First-principles data

1. rhombohedral Na3Pu3SnS8 (space group R-3m, #166): r²SCAN cell volume V (hexagonal axes, Z = 3) 1117 Å³
2. Nb6Re (space group R-3): GGA-PBEsol unit cell volume (hexagonal axes) 355.4 Å³, number of formula units Z 3